Computed values

Q: What does hybrid DFT (HSE06) give for Sr3ScPt4 (space group P4/mmm)?
A: The unit cell volume is 182.4 Å³, the number of formula units Z is 1 and the volume per atom is 22.80 Å³.

Q: What does DFT (r2SCAN) give for Ag5 Ni3 Pt1 (space group Imm2)?
A: The unit cell volume (Z = 2) is 268.7 Å³ and the volume per atom is 14.93 Å³.

Task: estimate the MACE-MPA-0 (machine-learned potential) result for Al3 Co1 (space group P4/mmm).
Answer: unit cell volume 56.07 Å³ and number of atoms in the cell 4

Q: What does DFT (PBEsol) give for Ag1 S3 Ta1 (space group Cmcm)?
A: The unit cell volume (Z = 4) is 358.1 Å³ and the volume per atom is 17.90 Å³.

Q: What does r²SCAN+rVV10 give for Cs2 Pd3 Se4 (space group Fmmm)?
A: The unit cell volume is 1016 Å³ and the number of formula units Z is 4.

Task: estimate the DFT (r2SCAN) result for Zr3NbN4 (space group P4/mmm).
Answer: unit cell volume 93.88 Å³ and number of formula units Z 1

Q: What does DFT (PBEsol) give for Hf1 Pd1 Sb1 (space group P6̄2m)?
A: The unit cell volume is 171.1 Å³ and the number of formula units Z is 3.

Task: estimate the PET-OMAD-S (machine-learned potential) result for YAlB2N4 (space group R3m).
Answer: unit cell volume (hexagonal axes) 227.0 Å³, number of formula units Z 3 and volume per atom 9.460 Å³

Q: What does PBE+D3(BJ) give for aluminum nitride (space group P6₃/mmc)?
A: The unit cell volume (Z = 2) is 33.51 Å³.

Task: estimate the PET-MAD-S 1.6 (machine-learned potential) result for Ni3 Sn2 Te2 (space group R3̄m).
Answer: unit cell volume (hexagonal axes) 406.8 Å³ and number of formula units Z 3

Q: What does optB88-vdW give for Ca1 O6 S1 W1 (space group P3)?
A: The unit cell volume is 120.9 Å³ and the number of formula units Z is 1.

Q: What does r²SCAN+SOC give for Lu2 Mo1 W1 (space group P4mm)?
A: The unit cell volume is 85.43 Å³, the number of formula units Z is 1 and the volume per atom is 21.36 Å³.